formula	symmetry	theory	result
PtPd5	P-6m2	rVV10	volume of the conventional unit cell 95.37 Å³; number of atoms in the cell 6; volume per atom 15.90 Å³
GeSb2Se2Te2	Imm2	GGA-PBE	volume of the conventional unit cell (Z = 2) 435.2 Å³
Nd2Ni9B6	P6/mmm	GGA-PBE	volume of the conventional unit cell (Z = 1) 198.6 Å³
Tb6Mn23	Fm-3m	r²SCAN	volume of the conventional unit cell 2076 Å³; number of formula units Z 4; volume per atom 17.90 Å³
Zr9C	Cmcm	r²SCAN	volume of the conventional unit cell (40 atoms) 861.2 Å³; volume per atom 21.53 Å³
Cs2CuAlI6	Fm-3m	PET-OMAD-S (machine-learned potential)	volume of the conventional unit cell (40 atoms) 1407 Å³
Ti3W3Ir2	Pmm2	GGA-PBEsol	volume of the conventional unit cell (Z = 1) 121.4 Å³
CsNbI6	R-3m	HSE	volume of the conventional unit cell (hexagonal axes, Z = 3) 1233 Å³
CsPrMgS3	Cmcm	r2SCAN+rVV10	volume of the conventional unit cell (24 atoms) 718.3 Å³; volume per atom 29.93 Å³
Ni15Zn12Al2As2	R-3m	r²SCAN	volume of the conventional unit cell (hexagonal axes) 1161 Å³; number of formula units Z 3; volume per atom 12.48 Å³
Li47N11Te7	P1	r²SCAN	volume of the conventional unit cell (Z = 1) 830.0 Å³; volume per atom 12.77 Å³
Sc2RuPdC	P4/mmm	r²SCAN	volume of the conventional unit cell 78.40 Å³; number of formula units Z 1
CaRuO4	I41/amd	r²SCAN	volume of the conventional unit cell (Z = 4) 353.5 Å³; volume per atom 14.73 Å³
ZnBe2S3	Fdd2	r²SCAN	volume of the conventional unit cell (Z = 16) 1541 Å³
LiMgPdSn-type MnFeNiGa	-	r²SCAN	volume of the conventional unit cell 194.7 Å³; number of atoms in the cell 16; volume per atom 12.17 Å³
RbSH	P21/m	r²SCAN	volume of the conventional unit cell (Z = 2) 159.5 Å³; volume per atom 26.59 Å³
TaRuAl	Imma	r²SCAN	volume of the conventional unit cell (Z = 4) 182.2 Å³; volume per atom 15.19 Å³
Al7P5Sb2	R3m	GGA-PBEsol	volume of the conventional unit cell (hexagonal axes, Z = 3) 953.8 Å³
LaCu3Pt2	P6/mmm	r²SCAN	volume of the conventional unit cell (6 atoms) 101.1 Å³; volume per atom 16.85 Å³
Hg2SnS4	P-42m	r2SCAN+rVV10	volume of the conventional unit cell 179.3 Å³; number of formula units Z 1
Li2Mn13Ge5	R3m	GGA-PBE	volume of the conventional unit cell (hexagonal axes) 725.4 Å³; number of atoms in the cell 60
MgIr7	Fm-3m	r²SCAN	volume of the conventional unit cell 456.0 Å³; number of atoms in the cell 32
MgPtNiAl	F-43m	HSE	volume of the conventional unit cell (16 atoms) 220.6 Å³
Nowotny–Juza LiMgAs	-	r²SCAN	volume of the conventional unit cell 234.2 Å³; number of atoms in the cell 12; volume per atom 19.52 Å³
SrCa2Zn2Ga2	R-3m	r²SCAN	volume of the conventional unit cell (hexagonal axes, 21 atoms) 537.1 Å³
K2CaSnSe4	I-42m	r2SCAN+rVV10	volume of the conventional unit cell 459.0 Å³; number of formula units Z 2
Ag2InGaS4	I-42m	r²SCAN	volume of the conventional unit cell 366.9 Å³; number of formula units Z 2
gurimite (Ba3V2O8)	-	r²SCAN	volume of the conventional unit cell (hexagonal axes) 620.3 Å³; number of formula units Z 3; volume per atom 15.90 Å³
Sc4Rh7Sn6	Im-3m	r²SCAN	volume of the conventional unit cell (Z = 2) 619.8 Å³
KInSn2S6	C2/m	r2SCAN+rVV10	volume of the conventional unit cell (Z = 2) 550.4 Å³
Sn5Ge3Pb4	P3m1	r²SCAN	volume of the conventional unit cell 406.5 Å³; number of formula units Z 1
MgSO4	Cmcm	SevenNet-0 (machine-learned potential)	volume of the conventional unit cell 298.8 Å³; number of atoms in the cell 24; volume per atom 12.45 Å³